DFT results

Au1 Cd2 In1 Se4 (Cm); PET-MAD-S 1.6 (machine-learned potential); cell volume (16 atoms): 451.0 Å³
F4 P1 Tl1 (C2); r²SCAN; cell volume (Z = 2): 217.7 Å³